First-principles data

crystal  symmetry  method  result
Pb₂CdWO₆  Fm3̄m, #225  r2SCAN meta-GGA  unit-cell volume (40 atoms) 562.8 Å³
CoNiAlSi₂  P2/c, #13  SevenNet-0 (machine-learned potential)  volume of the unit cell (20 atoms) 254.2 Å³; volume per atom 12.71 Å³
CaAu₂P₄  I4/mmm, #139  HSE06 hybrid DFT  cell volume V (Z = 2) 292.2 Å³; volume per atom 20.87 Å³
InScN₂  R3m, #160  PET-MAD-S 1.6+D3(BJ) (machine-learned potential)  cell volume (hexagonal axes, 12 atoms) 179.2 Å³
In₂AsSb  P4̄m2, #115  WC  unit cell volume 124.5 Å³; number of formula units Z 1
PbVO₃Cl  Pnma, #62  r2SCANh  cell volume (24 atoms) 386.2 Å³
MgZn₄S₄Te  I4̄m2, #119  r2SCAN meta-GGA  conventional cell volume 436.8 Å³; number of formula units Z 2; volume per atom 21.84 Å³
AlNO4  I-4  r2SCAN+D4  cell volume V 128.1 Å³; number of atoms in the cell 12
TaIr₂Cu  Immm, #71  r2SCAN meta-GGA  unit cell volume 115.6 Å³; number of formula units Z 2
Si-I  -  DFT (PBE)  unit cell volume (8 atoms) 163.5 Å³
β-NaFeO2-type MgSiN₂  -  optB88-vdW  cell volume 175.0 Å³; number of atoms in the cell 16; volume per atom 10.94 Å³
HfRh₂Cu  P4/mmm, #123  DFT-LDA  cell volume (4 atoms) 55.89 Å³
TiVNi  I4mm, #107  DFT (PBEsol)  cell volume V 78.28 Å³; number of formula units Z 2
Hg₂SSe  P3m1, #156  PET-OMat-S (machine-learned potential)  volume of the unit cell 115.7 Å³; number of formula units Z 1
MgTe₂O₅  Pbcn, #60  r2SCAN meta-GGA  volume of the unit cell 466.9 Å³; number of atoms in the cell 32
Sr2PbO4-type Cd₂SnO₄  -  r2SCAN meta-GGA  unit cell volume (Z = 2) 179.3 Å³
K₂HfF₄BrCl  Cm, #8  r2SCAN meta-GGA  unit-cell volume 389.1 Å³; number of formula units Z 2
RuRh2CoAl4  P4mm  PET-OMat-S (machine-learned potential)  unit-cell volume (8 atoms) 104.6 Å³
ZrS  P4/nmm  mBEEF  cell volume (Z = 2) 72.29 Å³
Sc₄PdPt₃  P4/mmm, #123  r2SCAN meta-GGA  conventional cell volume 141.8 Å³; number of formula units Z 1
In2Al3N5  C2/m  PET-MAD-S 1.6+D3(BJ) (machine-learned potential)  volume of the conventional unit cell 198.9 Å³; number of formula units Z 2
Na2TaNbO6  R-3  SevenNet-0 (machine-learned potential)  unit-cell volume (hexagonal axes) 369.4 Å³; number of formula units Z 3
Ba₄Sr₃MgSn₄  Pm, #6  HSE06 hybrid DFT  cell volume V (12 atoms) 472.9 Å³; volume per atom 39.40 Å³
NbVB8  C2/m  GAM  cell volume V 162.3 Å³; number of atoms in the cell 20